Calculated properties

Q: What does PET-OMat-S+D3(BJ) (machine-learned potential) give for BBaF₅ in Pmn2₁?
A: The unit cell volume (Z = 2) is 195.9 Å³ and the volume per atom is 13.99 Å³.

Q: What does OFR2 give for VW2 in I4/mmm?
A: The conventional cell volume is 88.72 Å³ and the number of formula units Z is 2.

Q: What does r²SCAN give for Nb5WMo6 in Immm?
A: The cell volume V (24 atoms) is 396.2 Å³.

Q: What does vdW-DF3-opt2 give for CeIr2 in Fd-3m?
A: The cell volume V (Z = 8) is 435.1 Å³.

Task: estimate the GGA-PBEsol result for CoNi3 in I4/mmm.
Answer: volume of the unit cell 166.1 Å³, number of atoms in the cell 16 and volume per atom 10.38 Å³

Q: What does GGA-PBE give for BiCu2PS2 in I4/mmm?
A: The unit-cell volume is 261.0 Å³, the number of formula units Z is 2 and the volume per atom is 21.75 Å³.

Q: What does optB86b-vdW give for PtS in P42/mmc?
A: The cell volume V (4 atoms) is 74.90 Å³ and the volume per atom is 18.73 Å³.

Q: What does r2SCAN+rVV10 give for KLaSe4 in P4/nbm?
A: The unit cell volume (Z = 2) is 341.3 Å³.

Task: estimate the r²SCAN result for TiNbCo2Cu in Ama2.
Answer: unit cell volume 537.0 Å³ and number of atoms in the cell 40

Task: estimate the r²SCAN result for C₂Cl₂Zr₃ in R-3m.
Answer: cell volume (hexagonal axes, 21 atoms) 363.5 Å³

Task: estimate the WC result for CaIn₂Se₄ in I422.
Answer: cell volume V 373.4 Å³ and number of formula units Z 2

Q: What does r²SCAN give for BaCaO₄Sn in Cmc2₁?
A: The cell volume V is 424.9 Å³ and the number of atoms in the cell is 28.

Q: What does MACE-MPA-0 (machine-learned potential) give for FePt₅ in P4/mmm?
A: The volume of the unit cell (6 atoms) is 91.11 Å³ and the volume per atom is 15.19 Å³.

Q: What does LDA give for LiZr2Sb3 in P-4m2?
A: The volume of the conventional unit cell (6 atoms) is 131.5 Å³ and the volume per atom is 21.92 Å³.

Task: estimate the r2SCAN-L result for ordered Ta₀.₂₅Nb₀.₇₅C in Pm-3m.
Answer: unit cell volume 90.18 Å³, number of atoms in the cell 8 and volume per atom 11.27 Å³

Task: estimate the rigid-ion Morse (force field) result for O₆SnSr₂Zr in Amm2.
Answer: cell volume (Z = 2) 279.1 Å³

Q: What does r2SCAN+U give for Li2FeP2O7 in P21?
A: The unit-cell volume is 277.4 Å³ and the number of atoms in the cell is 24.

Task: estimate the GGA-PBEsol result for AgCuHf₄ in P4/mmm.
Answer: unit cell volume (6 atoms) 113.9 Å³

Task: estimate the r²SCAN result for Mg3HfB4 in P-6m2.
Answer: volume of the unit cell 102.8 Å³ and number of formula units Z 1

Q: What does LDA give for CN₂Zn in R-3m?
A: The unit cell volume (hexagonal axes, Z = 3) is 121.2 Å³.

Q: What does r²SCAN give for BrO₂Pa in Cmcm?
A: The volume of the conventional unit cell is 354.2 Å³, the number of atoms in the cell is 16 and the volume per atom is 22.14 Å³.

Task: estimate the HSE result for Cu₁₁Ge₄Ni in P2₁/m.
Answer: cell volume V 402.6 Å³ and number of formula units Z 2

Q: What does r²SCAN give for K₆O₄Sr in P6₃mc?
A: The unit-cell volume is 460.2 Å³ and the number of atoms in the cell is 22.

Task: estimate the r2SCAN0 result for ferruccite (BF₄Na) in Cmcm.
Answer: cell volume V 275.3 Å³ and number of formula units Z 4